{"compound": "MgTaN2", "space_group": "Cmcm", "system": "temperature: 1600", "method": "PET-MAD", "maximum minus minimum axial CTE (300–1600 K, uMLIP MD) [ppm/K]": 1.9}